DFT results

crystal & symmetry & method & result \\
\hline
AsMoO6Sr & P312, #149 & DFT (r2SCAN) & unit-cell volume (Z = 1) 120.6 Å³ \\
face-centered cubic Al & - & DFT (r2SCAN) & unit-cell volume (4 atoms) 63.40 Å³ \\